Computed values

With HSE06 hybrid DFT, we obtain for KTbPdO3 (space group C2/m, No. 12) a ΔEf of -2.08 eV atom⁻¹. Calculations on Sc3Pb2 (space group R-3m, No. 166) with HSE06 hybrid DFT yield a wavenumber of the lowest-lying optical phonon at the Brillouin zone centre (negative if imaginary) of 12.54 1/cm. With r2SCAN meta-GGA, we obtain for the TaNbN2 (10-11) surface (space group P3m1, No. 156) a γ_surf of 2.84 J/m2. Calculations on TiTaCu5Pt (space group Pmm2) (-3.6% biaxial strain in the (001) plane) with HSE06 hybrid DFT yield a theoretical VBM–CBM gap of 0.00 eV. With r2SCAN meta-GGA, we obtain for the orthorhombic silicon(IV) sulfide (310) surface a γ_surf of 0.03 J/m2. Calculations on NbCrB4 (space group Immm, No. 71) with r2SCAN meta-GGA yield a density of electronic states at εF of 0.27 per eV per atom. With r2SCAN meta-GGA, we obtain for lithia (space group P42/mnm, No. 136) a magnitude of the O quadrupole coupling constant of 1.55 MHz and a highest ν_NQR(O) of 0.457 MHz. Calculations on Pt(111) [Fm-3m] on a ZnSnF6(01-12) [R-3] substrate with r2SCAN+rVV10 (remark: this method failed a lab check: work of separation) yield a separation work of 0.35 J/m2. Calculations on W_{Ti}^0 in W2TiMoS8 (space group P3m1, No. 156) (48-atom cell) with r2SCAN+D3(BJ) yield a mean outward NN displacement Δr around the defect of -0.014 Å and a maximum host-atom displacement Δr_max of 0.024 Å. With r2SCAN meta-GGA, we obtain for Sr2Rh4AgSn3 (space group P-4m2, No. 115) a width of the hyperbolic region of 0.00 eV and an interband ε2 averaged over 800–2500 nm of 40. With r2SCAN meta-GGA, we obtain for AgGeNbO5 (space group C2/c, No. 15) a Nb 4d electron count per atom (filled states) of 2.5, a DOS-weighted average of E − E_VBM over occupied Nb 4d states of -4.79 eV, an O 2p electron count per atom (filled states) of 5.0 and a DOS-weighted average of E − E_VBM over occupied O 2p states of -3.44 eV. With MACE-MPA-0 (machine-learned potential), we obtain for Mo2Se3Te (space group P-1, No. 2) (P-1 order with 41% unlike pairs) (remark: doubtful: it includes the strain energy of another functional's geometry) a ΔEf of -0.52 eV atom⁻¹. Calculations on NaMg2AlS4 (space group I-42m) (+1.2% biaxial strain in the (100) plane) with HSE06 hybrid DFT yield a theoretical VBM–CBM gap of 4.40 eV. With DFT-LDA, we obtain for arsenic monoselenide (space group R-3m, No. 166) a near-Fermi-level density of states (DOS, window half-width ≈ 0.4 eV) of 0.558 states/eV per atom. With r2SCAN meta-GGA, we obtain for BaY2Se3 (space group P-3m1, No. 164) (P3m1 order with 33% unlike pairs) (remark: doubtful) a ΔE relative to the C2/m configuration of -0.003 meV per atom. Calculations on Hf3Co4Si4 (space group Immm, No. 71) with r2SCAN meta-GGA yield a magnetic moment per atom of 0.17 μB/atom. Calculations on CuP2O6 (space group C2/c) with r2SCAN shifted to the HSE06 gap yield a refractive index n (λ → ∞) of 1.65, a high-frequency relative permittivity of 2.71, a 589 nm refractive index of 1.66, a birefringence in the long-wavelength limit of 0.063, a birefringence at a wavelength of 589 nm of 0.068 and an Abbe coefficient of 49. Calculations on C_{Bi} in CaAgBi (space group P63mc, No. 186) with HSE06 hybrid DFT yield a trap level Et − Ev (0/−1) of 0.00 eV and a trap depth Ec − Et (0/−1) of 0.13 eV. With r2SCAN meta-GGA, we obtain for BaTa2F12 (space group P1, No. 1) a C24 of 3.4 GPa, a C25 of 2.9 GPa, a C26 of 1.4 GPa, a C34 of 2.3 GPa, a C35 of 6.0 GPa and a C36 of -3.0 GPa. With SevenNet-l3i5 (machine-learned potential), we obtain for Sr2Li2SSeF2 (space group P4mm) a volume per atom of 18.7 Å^3/atom. Calculations on ScCu3Zn9 (space group C2/m, No. 12) with r2SCAN meta-GGA yield an unscreened Drude plasma energy of 5.20 eV, a lowest principal unscreened plasma frequency of 5.05 eV, a lowest-energy plasmon of 12.79 eV, a negative of the ratio of the real to the imaginary part of the permittivity at 633 nm of 0.67, a solar absorptance at zero transmittance of 31 % and a visible light transmittance of a 10 nm film of 28 %. With r2SCAN+U+rVV10, we obtain for Cs6VCl8 (space group Fm-3m, No. 225) an energy above the convex hull of 86 meV per atom and a theoretical density of 3.07 g/cm3. Calculations on MnCrTi(PO4)3 (space group R3c) (at 300 K) with r2SCAN+U yield a 3rd-order/2nd-order force ratio in percent for thermal displacements with classical statistics of 13, a percentage contribution of four-phonon processes to the scattering of heat-carrying phonons of 24 and a percentage contribution of tunneling to thermal conductivity of 25. Calculations on Ag2Au8In (space group C2/m) with r2SCAN meta-GGA yield an optical reflectivity R at 450 nm of 50 %, an optical reflectivity R at 550 nm of 77 %, an optical reflectivity R at 633 nm of 85 % and an optical reflectivity R at 650 nm of 85 %. Calculations on KCeCdBr6 (space group P-31c, No. 163) with r2SCAN+U yield a magnetisation μ0M of 0.035 T. Calculations on Rb2MgCl2Br2 (space group I4/mmm, No. 139) with optPBE-vdW yield a volume per atom of 31.2 Å^3/atom. Calculations on Zr3Pd4Bi4 (space group I-42m) with r2SCAN+SOC yield a volume per atom of 24.3 Å^3/atom. Calculations on a PtCoO2(0001) [R-3m]/BiVO4(110) [C2/c] Schottky contact with r2SCAN+rVV10 with HSE06 band edges (remark: this method failed a lab check: a barrier's change between two metals on one substrate) yield a p-type Schottky barrier height of 2.35 eV. With r2SCAN meta-GGA, we obtain for Cu2GaBSe4 (space group I-4, No. 82) a ΔEf of -0.37 eV atom⁻¹. With r2SCAN meta-GGA, we obtain for beta-V3S (remark: without LO-TO splitting) an ω_max(Γ) of 459 1/cm. With PET-MAD-S 1.6 (machine-learned potential), we obtain for RbZnBi (space group P4/nmm, No. 129) a wavenumber of the lowest-lying optical phonon at the Brillouin zone centre (negative if imaginary) of 39.93 1/cm. With r2SCAN+rVV10, we obtain for C4H10N3O5P (space group P-1, No. 2) a B0 of 19 GPa.